DFT results

compound; symmetry; case; functional; result; lab value
P2 Sc3 Te1; P3̄m1; -; r²SCAN; resistivity times mean free path along worst axis 129 ×10⁻¹⁶ Ω m²; -
Ca3Ce2TiP6; C2/m; -; r²SCAN; mean electron mass 0.72 m_e; -
Ta6MnRu; I4/mmm; -; r²SCAN; "electrons per atom (filled shells, Ta 5d) 4.0; band centre from the Fermi level (filled shells, Ta 5d) -2.29 eV; electrons per atom (filled shells, Mn 3d) 6.0; band centre from the Fermi level (filled shells, Mn 3d) -1.65 eV; electrons per atom (filled shells, Ru 4d) 7.3; band centre from the Fermi level (filled shells, Ru 4d) -3.35 eV"; -
F4 K1 Sm1; Pnma; -; r2SCAN shifted to the HSE06 gap; "refractive index at 589 nm (along a) 1.52; refractive index at 589 nm (along b) 1.53; refractive index at 589 nm (along c) 1.52"; -
Ca2 Ga3 Pt4 Sc1; P4̄m2; -; r²SCAN; "states at the Fermi level per eV per atom of its element (Ca 3d) 0.33; states at the Fermi level per eV per atom of its element (Sc 3d) 0.63; states at the Fermi level per eV per atom of its element (Pt 5d) 0.18; states at the Fermi level per eV per atom of its element (Ga 4s) 0.052; states at the Fermi level per eV per atom of its element (Ga 4p) 0.43"; -
Ba4Bi2P; C2/m; -; r2SCAN+rVV10; net moment 0.00 μB/atom; -
C₃₄H₃₀N₄O₂; P1̄; -; r2SCAN+rVV10; "mean Bader charge (C) 0.14 e; mean Bader charge (H) 0.11 e; mean Bader charge (O) -1.24 e; mean Bader charge (N) -1.32 e"; -
full-Heusler Ni₂HfSn; -; -; vdW-DF3-opt2; lattice constant a 6.234 Å; a = 6.237 Å (AlCu2Mn type, powder)
Ba1 Cu1 S2 Se1 Y1; Cmcm; -; r²SCAN; "strongest infrared line 197 cm-1; strongest infrared line's intensity 604 km/mol; total infrared intensity 1959 km/mol; highest polar longitudinal frequency 291 cm-1"; -
Ag1 Nb1 S3; Cmcm; p-type conduction; HSE06+SOC; "Seebeck coefficient at 300 K (doping 1e+18 per cm³) 415 μV/K; Seebeck coefficient at 300 K (doping 1e+19 per cm³) 225 μV/K; Seebeck coefficient at 300 K (doping 1e+20 per cm³) 73 μV/K; Seebeck coefficient at 300 K (doping 1e+21 per cm³) 26 μV/K"; -
K1 Rb1 S1 Se2 Sn1; P1̄; -; r2SCAN+rVV10 shifted to the HSE06 gap; "refractive index at long wavelengths 2.06; electronic permittivity 4.26; refractive index at 589 nm 2.17; birefringence at long wavelengths 0.188; birefringence at 589 nm 0.228; Abbe number 12"; -
Bi1 S2 Ti1; P3m1; -; r2SCAN+rVV10; "unscreened plasma energy of free electrons 4.79 eV; least unscreened plasma energy over polarisations 3.92 eV; lowest plasmon 7.89 eV; plasmonic quality −ε1/ε2 at 633 nm 0.17; sunlight absorbed by an opaque piece 44 %; daylight through a 10 nm film 39 %"; -